Computed values

GaSnF<sub>5</sub> (gallium tin fluoride) (No. 71) / DFT (r2SCAN) (remark: has imaginary modes) / most imaginary phonon frequency -127 cm-1 / highest phonon frequency 623 cm-1 / highest longitudinal phonon frequency at gamma 623 cm-1
layered perovskite Ti<sub>2</sub>La<sub>2</sub>O<sub>7</sub> (No. 4), F<sub>O</sub> defect, 2a position (0.4, 0.76, 0.06), optimal growth conditions for forming this defect / r²SCAN with HSE06 band edges (remark: further charges may be stable) / formation energy with Fermi level at valence band top (charge +1) -3.64 eV / formation energy with Fermi level at valence band top (charge 0) 0.35 eV
K2BaSnTe4 (I-42m) / r²SCAN+rVV10 / mean electron mass 0.41 electron masses
Sc<sub>3</sub>Cu<sub>8</sub>Ga intermetallic (No. 160) / DFT (r2SCAN) / energy of formation -0.2 eV per atom
Ca<sub>2</sub>FeNbO<sub>6</sub> (calcium iron niobium oxide) (No. 14) / r²SCAN+U / field gradient Vzz (Nb) -1.35 ×10²¹ V/m² / field gradient's asymmetry (Nb) 0.77 / quadrupole coupling size (Nb) 10.4 MHz / highest NQR line (Nb) 1.65 MHz
B3 MgTe, Te<sub>i</sub> defect, in the growth regime where the defect forms most readily / r²SCAN+rVV10 with HSE06 band edges (remark: further charges may be stable) / formation energy with Fermi level in mid gap 1.57 eV
defect chalcopyrite Al<sub>2</sub>ZnSe<sub>4</sub>, Se<sub>Zn</sub> defect / DD-RSH-CAM (remark: further charges may be stable) / transition level above valence band (+2/+1) 0.46 eV / transition level below conduction band (+2/+1) 3.45 eV / transition level above valence band (+1/0) 1.01 eV / transition level below conduction band (+1/0) 2.90 eV / transition level above valence band (0/-2) 2.37 eV / transition level below conduction band (0/-2) 1.54 eV
IrCo<sub>2</sub> intermetallic (No. 164) / MACE-MPA-0 (machine-learned potential) / elastic constant C44 114.2 GPa / Poisson's ratio (Hill average) 0.274 / longitudinal speed of sound in a polycrystal 5.652 km/s / transverse speed of sound in a polycrystal 3.152 km/s / elastic Debye temperature 450.8 K
BiSrO<sub>2</sub>I (No. 63), at a temperature of 300 K / DFT (r2SCAN) / frequency below which heat is carried (50%) 47 cm-1 / frequency below which heat is carried (90%) 330 cm-1
Ca<sub>2</sub>Pt<sub>2</sub>Ga<sub>3</sub>Sn intermetallic (No. 8) / DFT (r2SCAN) / permittivity at 633 nm (ε1) -1.4 / permittivity at 633 nm (ε2) 16
TiSn3O8 (Immm), holes / HSE06 + SOC / Seebeck coefficient at 300 K (doping 1e+18 per cm³) 550 μV/K / Seebeck coefficient at 300 K (doping 1e+19 per cm³) 353 μV/K / Seebeck coefficient at 300 K (doping 1e+20 per cm³) 170 μV/K / Seebeck coefficient at 300 K (doping 1e+21 per cm³) 49 μV/K
zinc-blende GaAs, Ca interstitial migration, doubly positive / DFT (r2SCAN) / migration barrier (in all three dimensions) 1.49 eV